First-principles data

When Sr2Ni3CuSi2 (No. 156) is calculated with r2SCAN meta-GGA, the V/N is 19 Å3/atom. When a random substitutional alloy of Ba2Mg0.25Zn0.75TeO6 (No. 225) is calculated with r2SCAN meta-GGA, the V/N is 14 Å3/atom.